PET-OMat-S (machine-learned potential) run on SnZnCo2 [Fm-3m, #225], +1.6% biaxial strain parallel to (110) finished: lowest optical phonon at the zone centre (negative if imaginary) = 153.6 cm⁻¹
PBEsol run on Zn3YAs3 [P63/mmc, #194] finished: lowest optical phonon at the zone centre (negative if imaginary) = -35.94 cm⁻¹
MACE-MPA-0+D3(BJ) (machine-learned potential) run on As4O7 [P-1, #2] finished: lowest optical phonon at the zone centre (negative if imaginary) = 46.55 cm⁻¹
r2SCAN run on Zn5S3SeTe [R3m, #160], -1.5% biaxial strain parallel to (10-10) finished: lowest optical phonon at the zone centre (negative if imaginary) = 35.34 cm⁻¹
PBEsol run on infinite-layer CuSrO2 [P4/mmm, #123], +1.6% biaxial strain parallel to (001) finished: lowest optical phonon at the zone centre (negative if imaginary) = 142.8 cm⁻¹
SevenNet-l3i5 (machine-learned potential) run on GaFe6Si [P-6m2, #187] finished: lowest optical phonon at the zone centre (negative if imaginary) = 92.26 cm⁻¹
PBEsol run on L12 Ir3V, uniaxially strained by -1.5% along [001] finished: lowest optical phonon at the zone centre (negative if imaginary) = 121.2 cm⁻¹
PBEsol run on BaSrB2Se5 [P1], on the lattice of BaSrB2S5 finished: lowest optical phonon at the zone centre (negative if imaginary) = 41.02 cm⁻¹, mean electronic relative permittivity = 5.895, long-wavelength refractive index (mean over directions) = 2.428
PBEsol run on Pt9NiMn2 [P-3m1, #164], +1.6% biaxial strain parallel to (0001) finished: lowest optical phonon at the zone centre (negative if imaginary) = 75.48 cm⁻¹
PBEsol run on CdBaOPo [P63mc, #186], +2.25% biaxial strain parallel to (10-10), zero out-of-plane strain finished: lowest optical phonon at the zone centre (negative if imaginary) = 23.17 cm⁻¹
SevenNet-0 (machine-learned potential) run on ReRbCl6 [R-3, #148], +0.5% biaxial strain parallel to (10-10) finished: lowest optical phonon at the zone centre (negative if imaginary) = 24.63 cm⁻¹
PET-MAD-S 1.6+D3(BJ) (machine-learned potential) run on C6H9FO4 [P212121, #19] finished: lowest optical phonon at the zone centre (negative if imaginary) = 48.45 cm⁻¹
PET-MAD-S 1.6 (machine-learned potential) run on Sn2Hg4S3Te3 [P3m1, #156] finished: lowest optical phonon at the zone centre (negative if imaginary) = -88.58 cm⁻¹
PBEsol run on VKI3 [P63/mmc, #194] (remark: not the ground state) finished: lowest optical phonon at the zone centre (negative if imaginary) = -28.42 cm⁻¹
r2SCAN run on NbFr2SeCl5 [I4mm, #107], +3% [001] uniaxial strain, lateral dimensions fixed finished: lowest optical phonon at the zone centre (negative if imaginary) = 32.16 cm⁻¹, mean electronic relative permittivity = 3.124, long-wavelength refractive index (mean over directions) = 1.768, birefringence (extraordinary less ordinary index) = 0.083
PBEsol run on niobium diarsenide (NbAs2) [C2/m, #12], +0.5% biaxial strain parallel to (001) finished: lowest optical phonon at the zone centre (negative if imaginary) = 131.2 cm⁻¹